Computed values

With PET-OMat-S (machine-learned potential), we obtain for Sc₆CoNi (space group No. 47) a volume of the unit cell (8 atoms) of 162.7 Å³ and a volume per atom of 20.34 Å³.
Calculations on Ti₃Mn₅In (space group No. 44) with PBEsol yield a volume of the unit cell (18 atoms) of 233.1 Å³.
With rev-vdW-DF2, we obtain for NiPO₃ (space group No. 12) (remark: not the ground state) a volume of the unit cell of 212.5 Å³, a number of formula units Z of 4 and a volume per atom of 10.62 Å³.
Calculations on Ti₄In₂C (space group No. 141) with r²SCAN+rVV10 yield a volume of the unit cell (Z = 4) of 452.1 Å³ and a volume per atom of 16.15 Å³.
Calculations on LaAgZn₂ (space group No. 225) with PBEsol yield a volume of the unit cell (16 atoms) of 318.3 Å³ and a volume per atom of 19.89 Å³.
With r²SCAN, we obtain for Ti4TaZn5 (space group P4/mmm) a volume of the unit cell of 154.3 Å³, a number of atoms in the cell of 10 and a volume per atom of 15.43 Å³.
Calculations on Sr₃MgAu₃ (space group No. 12) with r²SCAN yield a volume of the unit cell (28 atoms) of 796.3 Å³.
With PBE+D3(BJ), we obtain for 2H-WSSe (space group No. 186) a volume of the unit cell of 111.4 Å³ and a number of formula units Z of 2.
Calculations on Ga₂GeO₅ (space group No. 15) with PBEsol yield a volume of the unit cell (64 atoms) of 715.9 Å³ and a volume per atom of 11.19 Å³.
With PBEsol, we obtain for HfZrCN (space group No. 123) a volume of the unit cell (Z = 1) of 48.05 Å³.
Calculations on ZnO (space group No. 87) with rigid-ion Morse (force field) yield a volume of the unit cell of 221.5 Å³, a number of formula units Z of 8 and a volume per atom of 13.84 Å³.
With PBE, we obtain for Pt3Si2 (space group Cmcm) a volume of the unit cell of 306.1 Å³, a number of formula units Z of 4 and a volume per atom of 15.31 Å³.
With revPBE+D3, we obtain for CoB (space group Pnma) a volume of the unit cell of 59.68 Å³ and a number of formula units Z of 4.
Calculations on CoRh₂IrO₈ (space group No. 10) with r²SCAN+U yield a volume of the unit cell (12 atoms) of 120.4 Å³.
Calculations on Pb₂HfNbO₆ (space group No. 123) with MACE-MPA-0 (machine-learned potential) yield a volume of the unit cell of 141.4 Å³ and a number of atoms in the cell of 10.
With PBE0, we obtain for RbLiBeF₄ (space group No. 33) a volume of the unit cell (28 atoms) of 408.8 Å³.
With vdW-DF-cx, we obtain for SrGaTaSe₅ (space group No. 15) a volume of the unit cell (32 atoms) of 843.3 Å³ and a volume per atom of 26.35 Å³.
With r²SCAN, we obtain for Mg2ScAlO5 (space group Cmcm) a volume of the unit cell of 339.5 Å³ and a number of atoms in the cell of 36.
With r²SCAN+U+rVV10, we obtain for struvite-type NH₄CoPO₄·6H₂O a volume of the unit cell (Z = 2) of 466.9 Å³.
With PET-OMAD-S (machine-learned potential), we obtain for Ag₂HgGeSSe₃ (space group No. 8) a volume of the unit cell of 398.4 Å³, a number of formula units Z of 2 and a volume per atom of 24.90 Å³.
With revPBE+D3(BJ), we obtain for Al₃As₂Sb (space group No. 156) a volume of the unit cell (Z = 1) of 144.9 Å³ and a volume per atom of 24.14 Å³.
With PBEsol, we obtain for Mg₄SnTe₄Se (space group No. 8) a volume of the unit cell of 665.5 Å³, a number of atoms in the cell of 20 and a volume per atom of 33.27 Å³.
With r²SCAN+rVV10, we obtain for Cs₃OCl (space group No. 62) a volume of the unit cell of 665.0 Å³ and a number of atoms in the cell of 20.
With r²SCAN, we obtain for WMo₃N₄ (space group No. 10) a volume of the unit cell of 79.88 Å³ and a number of atoms in the cell of 8.
With PBEsol, we obtain for Mg₄CuZnGa₂ (space group No. 166) a volume of the unit cell (hexagonal axes, 24 atoms) of 414.0 Å³.
Calculations on InGa₂P₃ (space group No. 119) with HSE06 yield a volume of the unit cell (Z = 2) of 264.3 Å³.
Calculations on orthorhombic NdVO₃ with r²SCAN yield a volume of the unit cell (20 atoms) of 236.0 Å³.
With PET-OMat-S (machine-learned potential), we obtain for Lu₃Co₂Zn (space group No. 123) a volume of the unit cell (6 atoms) of 112.7 Å³ and a volume per atom of 18.78 Å³.
Calculations on Hf₃TiO₈ (space group No. 2) with r²SCAN yield a volume of the unit cell (24 atoms) of 267.1 Å³.
With r²SCAN, we obtain for WMo₄Si₃ (space group No. 140) a volume of the unit cell (32 atoms) of 457.8 Å³.
Calculations on alpha-GeTe with r²SCAN yield a volume of the unit cell (hexagonal axes) of 167.5 Å³ and a number of atoms in the cell of 6.
Calculations on Mg₄RhNi (space group No. 97) with r²SCAN+rVV10 yield a volume of the unit cell (12 atoms) of 209.2 Å³.